Calculated properties

We ran r2SCAN+rVV10 on δ-NbN (100)/tetragonal MoO2 (001) and found that its W_sep is 2.24 J m⁻², its d_min (film–substrate) is 1.99 Å and its contact potential difference (CPD) is -1.50 eV.
We ran DFT (r2SCAN) on SrCu3O4 in P4/mmm and found that its net magnetization is 0.00 μB per atom.
We ran r2SCAN+rVV10 on Sr2HfCl8 in C2/m and found that its number of electrons in occupied 5d states per Hf atom is 2.4, its number of electrons in occupied 3p states per Cl atom is 5.6 and its normalized first moment of the occupied Cl 3p projected density of states about the VBM is -1.42 eV.
When CuAu-ordered GaAlN2 in P-4m2 (+1.12% shear strain between [100] and [001]) is calculated with PET-OMAD-S (machine-learned potential), the E(ε) − E(0) is 0.632 meV atom⁻¹ and the stress in shear is 1.666 GPa.
We ran r2SCANh on Bi6MoO12 in P21 and found that its net magnetization is 0.00 μB per atom.
We ran DFT (r2SCAN) on ordered MgSe0.5Te0.5 in R3m (biaxial ε∥ = -2.4%, (0001) plane) (remark: without LO-TO splitting) and found that its highest phonon wavenumber at q = 0 (without LO–TO splitting) is 315 cm⁻¹.
When Hf5Al3N (10-10)/Sc2Te3 (001) is calculated with r2SCAN+rVV10, the d_min (film–substrate) is 2.76 Å and the interface dipole is 0.20 eV.
We ran HISS on Ti2Si in P63/mmc and found that its volume per atom is 14.6 Å³ per atom.
We ran hybrid DFT (HSE06) on a vacant O site (VO) in orthorhombic Y2W3O12 (8d site (0.24, 0.18, 0.48)) and found that its E(2+/0) - E_VBM is 3.59 eV and its E_CBM - E(2+/0) is 2.57 eV.
When C13H16FN5O2S2 in P-1 is calculated with r2SCAN+rVV10, the average QTAIM atomic volume of C is 9.5 Å3, the average QTAIM atomic volume of H is 5.8 Å3, the average QTAIM atomic volume of O is 18.2 Å3, the average QTAIM atomic volume of N is 14.0 Å3, the average QTAIM atomic volume of S is 14.8 Å3 and the average QTAIM atomic volume of F is 14.9 Å3.
We ran DFT (r2SCAN) on RbOH in Cmc21 and found that its root-mean-square displacement of Rb along one axis at 0 K is 0.053 Å, its root-mean-square displacement of O along one axis at 0 K is 0.082 Å and its root-mean-square displacement of H along one axis at 0 K is 0.135 Å.
When ordered Hg0.2Mg0.8S0.2Te0.8 in R3m is calculated with DFT (r2SCAN) (remark: without LO-TO splitting), the highest phonon wavenumber at q = 0 (without LO–TO splitting) is 361 cm⁻¹.
When double perovskite Ba2MgMoO6 is calculated with DFT (r2SCAN), the energy offset between the first and second valence bands is 0.00 eV.
When Hf3Zr2Rh2 in C2/m is calculated with DFT (r2SCAN), the bare conduction-electron plasma energy Ep is 2.99 eV, the lowest of the three principal unscreened plasma energies is 2.44 eV, the lowest-energy plasmon is 14.82 eV, the −ε′/ε″ (633 nm) is 0.04, the solar absorptance of an opaque sample is 41 % and the luminous transmittance T_lum for a 10 nm thin film is 23 %.
When fluorite-type PtSn2 in Fm-3m (spin-orbit: if heavy) is calculated with Ziman's formula (on r2SCAN's electron-phonon coupling, with PBEsol's spin-orbit correction), the phonon-limited TCR at room temperature (r2SCAN, including any SOC correction) is 0.344 % per K.
When SiGe (110)/LiO (11-20) is calculated with r2SCAN+rVV10, the W_sep is 3.17 J m⁻², the d_min (film–substrate) is 1.66 Å and the interface dipole is 2.47 eV.